Computed values

r²SCAN+rVV10 predicts that CoScTe in F-43m has a crystallographic density Dx of 7.13 g/cm³ and a cohesive energy per atom of 4.70 eV atom⁻¹. r²SCANh gives LiNaS in P-43m, #215 a magnetic moment per atom of 0.00 Bohr magnetons per atom. an independent-particle absorption spectrum (r²SCAN, shifted to HSE06's gap) predicts that MoNaCs2F6 in Fm-3m, #225 (gap: HSE06, wavelength: 589, thickness: 500) has an Abbe no. of 79.5. DFT (r2SCAN) predicts that Zn4Au3La4Si3 in Amm2, #38 has a formation enthalpy of -0.72 eV atom⁻¹. DFT (r2SCAN) gives TlVO5Te in Pna21, #33 an optical dielectric constant of 5.04, a minimum optical vibrational frequency of 38 1/cm, a highest Γ-point phonon frequency including LO–TO splitting of 936 1/cm, a maximum refractive index n over all polarization directions of 2.29 and a largest principal component of the Born dynamical charge on vanadium of 6.07 e. r²SCAN+U+rVV10 fit to orders gives tungsten trifluoride in Pm-3m, #221 (transition: Néel) a Weiss temperature θ from a fit to spin-configuration energies of -455 K, a magnon bandwidth W from a fit to the energies of magnetic configurations of 77 meV and a magnon velocity from energy mapping of 27.4 km/s. DFT (r2SCAN) gives VTaN2 in P-6m2, #187 a θD^el of 680.0 K. DFT (r2SCAN) gives SnCu3 in Fm-3m, #225 (lattice fixed to that of Cu3Al) a near-Fermi-level density of states (DOS, window half-width ≈ 0.2 eV) of 0.176 states/eV per atom, a Fermi-surface average of vF of 13.92 10⁵ m/s, a direction-averaged Drude plasma frequency of 8.523 eV and a direction-averaged resistivity scaling figure of merit (ρ0λ) of 9.259 10⁻¹⁶ Ω m².